Simulation summary

compound	symmetry	theory	result
monoclinic brownmillerite Ca2Co2O5	P2/c	DFT-r2SCAN	Curie point 439 K; mean-field estimate of the ordering temperature 621 K; magnon band width 141 meV
Ag1 F6 Pd1 Rb2	Fm-3m	DFT-r2SCAN	Curie point 361 K; mean-field estimate of the ordering temperature 440 K; T_CW 440 K; magnon band width 287 meV
Cu1 La6 Sn2	P-62m	DFT-r2SCAN	Curie point 101 K; mean-field estimate of the ordering temperature 131 K; T_CW 131 K; magnon band width 194 meV
V4O9	Cmmm	r²SCAN+U	Curie point 19 K; mean-field estimate of the ordering temperature 32 K; T_CW 32 K; magnon band width 27 meV; spin-wave stiffness coefficient 27 meV Å²; exchange stiffness 0.13 pJ/m
F6 K1 Mg1 Rb2	I4/m	DFT-r2SCAN	Curie point 34 K; mean-field estimate of the ordering temperature 110 K; T_CW 107 K; magnon band width 543 meV
Cr1 O4 V1	P21	r²SCAN+U	Curie point 46 K; mean-field estimate of the ordering temperature 67 K; T_CW 67 K; magnon band width 20 meV; spin-wave stiffness coefficient 27 meV Å²; exchange stiffness 0.55 pJ/m
Al1 Co1 Y4	F-43m	DFT-r2SCAN	Curie point 5.8 K; mean-field estimate of the ordering temperature 11 K; T_CW 11 K; magnon band width 20 meV